| Crystal | Symmetry | Theory | Result |
|---|---|---|---|
| Au | - | AM05 | cell volume V (4 atoms) 67.68 Å³; volume per atom 16.92 Å³ |
| Ru | R3̄m, no. 166 | SOGGA | cell volume V (hexagonal axes, 9 atoms) 119.1 Å³ |